First-principles data

At the DFT-PBE level, orthorhombic PbCl2 shows a unit cell volume (Z = 4) of 337.0 Å³.
At the DFT (r2SCAN) level, Ir2CuAl6 (space group P-3m1) shows a cell volume (Z = 1) of 148.3 Å³.
According to DFT (LDA), CuAl2 (space group Cmcm) has a unit cell volume of 167.1 Å³, a number of formula units Z of 4 and a volume per atom of 13.92 Å³.
According to DFT-PBEsol, Ag4In (space group R-3m) has a cell volume V (hexagonal axes) of 268.7 Å³ and a number of formula units Z of 3.
According to HSE06+D3, B3 AlSb has a cell volume of 225.4 Å³ and a number of atoms in the cell of 8.
According to hybrid DFT (HSE06), CdAlPSe (space group R3m) has a cell volume V (hexagonal axes, 12 atoms) of 288.1 Å³.
At the DFT (r2SCAN) level, SrW4Re2N9 (space group Amm2) shows a cell volume V of 393.6 Å³ and a number of formula units Z of 2.
At the optB86b-vdW level, NaReO4 (space group I41/amd) shows a cell volume V (24 atoms) of 372.7 Å³.
At the hybrid DFT (HSE06) level, ZrAgCuSn (space group F-43m) shows a unit-cell volume of 291.9 Å³ and a number of formula units Z of 4.
At the r2SCAN+U level, Sr2CoRuO6 (space group C2/m) shows a cell volume (20 atoms) of 239.4 Å³ and a volume per atom of 11.97 Å³.
According to DFT (r2SCAN), CdSiN2 (space group P-6m2) has a unit cell volume (Z = 1) of 50.91 Å³.
At the PET-OMat-S (machine-learned potential) level, CaPd2Zn2 (space group I4/mmm) shows a unit cell volume of 384.2 Å³, a number of atoms in the cell of 20 and a volume per atom of 19.21 Å³.
At the r2SCAN+rVV10 level, Sc6Pt5 (space group I4/mmm) shows a cell volume V of 398.4 Å³ and a number of formula units Z of 2.
At the rev-vdW-DF2 level, Ge3Si (space group P3m1) shows a unit cell volume of 184.5 Å³ and a number of formula units Z of 2.
At the DFT-PBEsol level, MgSn2 (space group P-62m) shows a unit-cell volume (Z = 2) of 147.5 Å³.
According to PET-OMat-S (machine-learned potential), Tm3PbB (space group Pm-3m) has a unit cell volume of 122.0 Å³ and a number of formula units Z of 1.
According to PET-MAD-S 1.6+D3(BJ) (machine-learned potential), ZnAl2P2I2 (space group Fmm2) has a cell volume V (Z = 4) of 753.7 Å³.
At the DFT-PBE level, SrFeH8 (space group P42/nmc) shows a unit cell volume (Z = 2) of 165.6 Å³ and a volume per atom of 8.280 Å³.
At the DFT-PBEsol level, Hf2Zr2CN3 (space group Imm2) shows a unit cell volume (Z = 2) of 188.8 Å³ and a volume per atom of 11.80 Å³.
According to DFT-PBEsol, Nb3W3Co6Cu (space group Cm) has a unit cell volume of 335.4 Å³ and a number of formula units Z of 2.
At the DFT (r2SCAN) level, CaPt5 (space group P6/mmm) shows a cell volume V of 109.1 Å³ and a number of formula units Z of 1.
According to DFT (r2SCAN), CrMo3Ru2 (space group R-3m) has a cell volume V (hexagonal axes) of 263.0 Å³ and a number of formula units Z of 3.
According to MACE-MPA-0 (machine-learned potential), Hg4SeTe3 (space group R3m) has a volume of the conventional unit cell (hexagonal axes) of 854.0 Å³, a number of formula units Z of 3 and a volume per atom of 35.58 Å³.
According to rev-vdW-DF2, Ga2NCl (space group Pmn21) has a unit cell volume of 142.3 Å³, a number of atoms in the cell of 8 and a volume per atom of 17.79 Å³.
At the LDA+U level, Ti4Co3IrBi4 (space group P-43m) shows a unit cell volume (Z = 1) of 210.5 Å³.
At the r2SCAN+rVV10 level, MgMo2N4H2 (space group P-3m1) shows a conventional cell volume (9 atoms) of 78.30 Å³ and a volume per atom of 8.700 Å³.
According to PET-OMAD-S (machine-learned potential), fluorite-type PtSn2 (space group Fm-3m) has a cell volume (Z = 4) of 268.2 Å³.
At the PET-MAD-S 1.6 (machine-learned potential) level, YPd2Ge2 (space group I4/mmm) shows a cell volume of 181.2 Å³ and a number of atoms in the cell of 10.
At the SevenNet-0 (machine-learned potential) level, Y2ScCu9 (space group R-3m) shows a volume of the conventional unit cell (hexagonal axes, 36 atoms) of 559.4 Å³.
At the DFT-PBEsol level, Au4In3Sn3Sb2 (space group R3m) shows a unit-cell volume (hexagonal axes) of 883.6 Å³, a number of formula units Z of 3 and a volume per atom of 24.54 Å³.
At the r2SCAN+U level, Rb4Ni3F10 (space group I4/mmm) shows a cell volume V of 500.5 Å³ and a number of atoms in the cell of 34.
At the DFT-PBE level, CsSbF6 (space group R-3) shows a volume of the unit cell (hexagonal axes, Z = 3) of 494.9 Å³.